Calculated properties

Within DFT (r2SCAN), SrZn<sub>4</sub>Ga<sub>3</sub> (P4/mmm, #123) is found to have a L* value of 77, a CIE 1976 a* coordinate of 0.00, a b* value of -1 and a C* of 1.
Within DFT (r2SCAN), Y<sub>2</sub>Pd<sub>5</sub>Ge<sub>2</sub> (P4/mmm, #123) is found to have a L* value of 82, a CIE 1976 a* coordinate of 4, a b* value of 8 and a C* of 9.
Within DFT (r2SCAN), ScMgNiRh (P4mm) is found to have a L* value of 77, a CIE 1976 a* coordinate of 4, a b* value of 14 and a C* of 15.
CuPdSe (C2/m, #12) was studied in DFT (r2SCAN), where its L* value equals 71, its CIE 1976 a* coordinate equals 0.00, its b* value equals -2 and its C* equals 2.
Within DFT (r2SCAN), BiSc<sub>2</sub>O<sub>2</sub> (I4/mmm, #139) is found to have a L* value of 64, a CIE 1976 a* coordinate of -6, a b* value of 0.00 and a C* of 6.
Within r2SCAN+rVV10, Ca<sub>2</sub>Zn<sub>2</sub>I (P6<sub>3</sub>/mmc, #194) is found to have a L* value of 73, a CIE 1976 a* coordinate of 7, a b* value of 7 and a C* of 10.
CoGaAl (Pnma) was studied in DFT (r2SCAN), where its L* value equals 70, its CIE 1976 a* coordinate equals 7, its b* value equals 7 and its C* equals 10.
SrAuGa<sub>6</sub> (P4/mmm, #123) was studied in DFT (r2SCAN), where its L* value equals 80, its CIE 1976 a* coordinate equals -1, its b* value equals -3 and its C* equals 3.
Y3Ni3Zn8 (Immm) was studied in DFT (r2SCAN), where its L* value equals 83, its CIE 1976 a* coordinate equals 1, its b* value equals 5 and its C* equals 5.
Within DFT (r2SCAN), LaNiGa (P2<sub>1</sub>/c, #14) is found to have a L* value of 77, a CIE 1976 a* coordinate of 0.00, a b* value of 0.00 and a C* of 0.00.
LaNiIrGa2 (P4/nmm) was studied in DFT (r2SCAN), where its L* value equals 80, its CIE 1976 a* coordinate equals -4, its b* value equals 4 and its C* equals 6.
Ca<sub>5</sub>Ag<sub>2</sub>Sn (I4/mcm, #140) was studied in DFT (r2SCAN), where its L* value equals 81, its CIE 1976 a* coordinate equals -1, its b* value equals 8 and its C* equals 8.